DFT results

hexagonal N2 Sn1 Ti4 Zn1 in P-6m2, no. 187 by r2SCAN => energy width ΔE of the hyperbolic window 0.00 eV, average interband ε₂ between 800 and 2500 nm 41
rhombohedral Fe3 Mn1 Zr2 in R-3m, no. 166 by r2SCAN => energy width ΔE of the hyperbolic window 0.00 eV, average interband ε₂ between 800 and 2500 nm 40
tetragonal In2 Sn1 Y1 in I-4m2, no. 119 by r2SCAN => energy width ΔE of the hyperbolic window 0.00 eV, average interband ε₂ between 800 and 2500 nm 38
orthorhombic Al1 Au3 in Immm, no. 71 by r2SCAN => energy width ΔE of the hyperbolic window 0.00 eV, average interband ε₂ between 800 and 2500 nm 39
monoclinic Ni4 Sn2 Y3 in C2/m, no. 12 by r2SCAN => energy width ΔE of the hyperbolic window 0.00 eV, average interband ε₂ between 800 and 2500 nm 36
tetragonal Bi1 Sn2 Y1 in P4/mmm, no. 123 by r2SCAN+rVV10 => energy width ΔE of the hyperbolic window 0.00 eV, average interband ε₂ between 800 and 2500 nm 54
LaYPd4Si4 in P4/mmm by r2SCAN => energy width ΔE of the hyperbolic window 0.00 eV, average interband ε₂ between 800 and 2500 nm 28
hexagonal Rh1 Ru3 in P-6m2, no. 187 by r2SCAN => energy width ΔE of the hyperbolic window 0.00 eV, average interband ε₂ between 800 and 2500 nm 69